{"formula": "amorphous Ge25In20As6Se49", "xc": "r2SCAN+rVV10", "remark": "a learned potential made the glass; this method failed its lab check; its conductivities tend to be low", "Allen–Feldman thermal conductivity κAF at 300 K [W/m·K]": 0.208, "thermal diffusivity (300 K) [mm²/s]": 0.141}